RuW₂B₂ (Pnnm) by r2SCAN meta-GGA → bare conduction-electron plasma energy Ep 3.55 eV, lowest unscreened intraband plasma energy over electric-field directions 2.95 eV, solar absorptance at zero transmittance 37 %, luminous transmittance T_lum for a 10 nm thin film 15 %, spectral width of the indefinite-permittivity range 0.00 eV, average interband ε₂ between 800 and 2500 nm 54
La₂SiBC (P2₁/m) by r2SCAN meta-GGA → bare conduction-electron plasma energy Ep 2.75 eV, lowest unscreened intraband plasma energy over electric-field directions 2.02 eV, lowest plasmon energy 13.10 eV, solar absorptance at zero transmittance 56 %, luminous transmittance T_lum for a 10 nm thin film 40 %, spectral width of the indefinite-permittivity range 0.00 eV
ZrLaGe (I4/mmm) by r2SCAN meta-GGA → bare conduction-electron plasma energy Ep 2.98 eV, lowest unscreened intraband plasma energy over electric-field directions 1.76 eV, lowest plasmon energy 14.20 eV, solar absorptance at zero transmittance 51 %, luminous transmittance T_lum for a 10 nm thin film 31 %, spectral width of the indefinite-permittivity range 0.00 eV
In₂Ni₃Mg₂ (R3m) by r2SCAN meta-GGA → bare conduction-electron plasma energy Ep 4.83 eV, lowest unscreened intraband plasma energy over electric-field directions 3.86 eV, lowest plasmon energy 13.29 eV, quasi-static Q_LSPR (−ε1/ε2) at 633 nm 0.69, solar absorptance at zero transmittance 38 %, luminous transmittance T_lum for a 10 nm thin film 42 %
ErPdSn (Pnma) by r2SCAN meta-GGA → bare conduction-electron plasma energy Ep 3.94 eV, lowest unscreened intraband plasma energy over electric-field directions 3.61 eV, lowest plasmon energy 13.94 eV, solar absorptance at zero transmittance 49 %, luminous transmittance T_lum for a 10 nm thin film 36 %, spectral width of the indefinite-permittivity range 0.00 eV
SnRuMg (P4/nmm) by r2SCAN meta-GGA → bare conduction-electron plasma energy Ep 2.57 eV, lowest unscreened intraband plasma energy over electric-field directions 1.33 eV, lowest plasmon energy 16.59 eV, solar absorptance at zero transmittance 48 %, luminous transmittance T_lum for a 10 nm thin film 30 %, spectral width of the indefinite-permittivity range 0.01 eV
Zn₃AuLa₃ (Imm2) by r2SCAN meta-GGA → bare conduction-electron plasma energy Ep 2.99 eV, lowest unscreened intraband plasma energy over electric-field directions 2.42 eV, lowest plasmon energy 12.00 eV, quasi-static Q_LSPR (−ε1/ε2) at 633 nm 0.69, solar absorptance at zero transmittance 34 %, luminous transmittance T_lum for a 10 nm thin film 32 %
Y₆As₃TeSe₂ (C2/m) by r2SCAN+rVV10 → bare conduction-electron plasma energy Ep 4.14 eV, lowest unscreened intraband plasma energy over electric-field directions 3.63 eV, lowest plasmon energy 1.66 eV, photon-energy span of the clear window above the plasmon 0.33 eV, solar absorptance at zero transmittance 56 %, luminous transmittance T_lum for a 10 nm thin film 70 %